Calculations on CsTl<sub>3</sub>Bi<sub>2</sub> (#191) with r2SCAN+rVV10 yield a unit cell volume (Z = 1) of 217.6 Å³.

Calculations on Ruddlesden–Popper Sr<sub>3</sub>Ti<sub>2</sub>O<sub>7</sub> with r2SCANh yield a unit cell volume of 307.4 Å³ and a number of formula units Z of 2.

Calculations on VIr<sub>5</sub> (#65) with r2SCAN yield a cell volume V of 167.4 Å³, a number of atoms in the cell of 12 and a volume per atom of 13.95 Å³.

With r2SCAN, we obtain for LaTaF<sub>8</sub> (#89) a volume of the conventional unit cell of 125.0 Å³, a number of formula units Z of 1 and a volume per atom of 12.50 Å³.